1. MgPd<sub>2</sub>Sn (#225): r²SCAN plasma frequency anisotropy ω<sub>p</sub>,mid/ω<sub>p</sub>,max along the principal axes 1
2. YB<sub>2</sub>C<sub>2</sub> (#127): r2SCAN+rVV10 plasma frequency anisotropy ω<sub>p</sub>,mid/ω<sub>p</sub>,max along the principal axes 1
3. Zr<sub>3</sub>NbC<sub>2</sub>N<sub>2</sub> (#166): r²SCAN plasma frequency anisotropy ω<sub>p</sub>,mid/ω<sub>p</sub>,max along the principal axes 1
4. SrBi (#194): r²SCAN plasma frequency anisotropy ω<sub>p</sub>,mid/ω<sub>p</sub>,max along the principal axes 0.16
5. Mg<sub>2</sub>Sb (#216): r²SCAN plasma frequency anisotropy ω<sub>p</sub>,mid/ω<sub>p</sub>,max along the principal axes 1
6. Na6Ga19N18 (P3m1): r²SCAN plasma frequency anisotropy ω<sub>p</sub>,mid/ω<sub>p</sub>,max along the principal axes 1, avg. imaginary dielectric constant from band-to-band transitions (800–2500 nm) 11.6, volume-normalized absorption cross-section of a small spherical particle in water, averaged over λ = 700–1350 nm 28.0 μm² per μm³, volume-normalized absorption cross-section of a small spherical particle in water, averaged over λ = 400–700 nm 14.2 μm² per μm³
7. La<sub>4</sub>Si<sub>3</sub> (#220), wavelength: 1064, thickness: 10: r²SCAN (remark: only rough, in a semimetal) plasma frequency anisotropy ω<sub>p</sub>,mid/ω<sub>p</sub>,max along the principal axes 1